DFT results

With DFT-HSE06, we obtain for a film, in (100) orientation, of Ga3Pd (around 8 angstroms thick, outermost gallium swapped out for silicon) a work function of 4.67 eV.

With HSEsol, we obtain for a (110)-oriented surface of Cu2MgSc (No. 225) (slab thickness = 4.5 Å) a work function of 3.52 eV.

With DFT-r2SCAN, we obtain for the (100) surface of SmCrB4 (Pbam) (ending in B over B and SmCrB) a work function of 4.22 eV.

Calculations on a (001)-oriented surface of CoScZr2 (No. 62) (slab thickness = 8.5 Å) with r²SCAN+rVV10 yield a work function of 3.99 eV.

With DFT (LDA), we obtain for a (101)-oriented surface of CaSc4Zn5 (No. 123) (slab thickness = 9.9 Å) a work function of 3.54 eV.

With DFT-r2SCAN, we obtain for a (001)-oriented surface of Fe6GaGe (No. 123) (terminated by 2 Fe, with FeGa beneath) a work function of 4.62 eV.

With DFT-r2SCAN, we obtain for a (11-21)-oriented surface of InRhU (No. 189) (terminated by a half layer of RhIn, with U beneath) a work function of 3.71 eV.

With DFT-r2SCAN, we obtain for a (210)-oriented surface of FeSi-type cobalt monosilicide (without spin polarization) a work function of 4.87 eV. In the lab, CoSi (P213) shows a work function of 4.87 eV (polycrystal).